Simulation summary

Q: What does r2SCAN+rVV10 give for the 119Sn Mössbauer spectrum of CsAcSnSe$_{3}$ [P2$_{1}$/m, no. 11]?
A: The isomer shift (IS) at the Sn site relative to CaSnO$_{3}$ or SnO$_{2}$ is 2.90 mm/s, the Sn quadrupole splitting is 1.02 mm/s, the tin electric field gradient (V$_{zz}$) is -12.3 ×10²¹ V/m² and the Sn-site field-gradient asymmetry parameter is 0.09.

Task: estimate the r2SCAN+U result for ZnNi$_{2}$ZrO$_{5}$ [Cm, no. 8].
Answer: magnetic moment 0.00 μ_B/atom

Task: estimate the r2SCAN meta-GGA result for Ti$_{3}$ZrC$_{2}$As$_{2}$ [P3m1, no. 156] (on the lattice of Ti3TaC2As2).
Answer: DOS near E$_{F}$ (about ±0.2 eV) 0.613 states/eV per atom

Q: What does r2SCAN meta-GGA give for La2RuAg [P2/m]?
A: The magnitude of the Ru quadrupole coupling constant is 121 MHz, the highest Ru NQR frequency is 36.0 MHz, the silver electric field gradient (V$_{zz}$) is 2.31 ×10²¹ V/m² and the Ag-site field-gradient asymmetry parameter is 0.09.

Task: estimate the r2SCAN meta-GGA result for B2 YMg [Pm$\bar{3}$m, no. 221].
Answer: mean force-constant self-term for Y 67 N/m and mean force-constant self-term for Mg 58 N/m

Task: estimate the r2SCAN+U result for Ba$_{4}$CaCu$_{2}$V$_{4}$F$_{28}$ [C2, no. 5].
Answer: shear modulus G 13 GPa and tensile modulus 35 GPa

Q: What does GGA-PBEsol give for MgIrRuCoC [Pmmm, no. 47]?
A: The enthalpy of formation is -0.04 eV/atom.

Task: estimate the r2SCAN with HSE06 band edges result for an O$_{i}$ center in 2H-CuAlO$_{2}$ (remark: further charges may be stable).
Answer: full width at half maximum of the emission band at 300 K for hole capture at charge -1 0.44 eV